Computed values

V3SiS6 [P63/mcm]
functional: r²SCAN
Pugh's ratio B/G: 1.16
speed of sound (longitudinal): 6.26 km s⁻¹
transverse wave speed cT: 3.97 km s⁻¹
Debye-averaged speed of sound: 4.36 km s⁻¹
Debye temp.: 511 K
amorphous limit of the lattice thermal conductivity: 1.2 W/(m·K)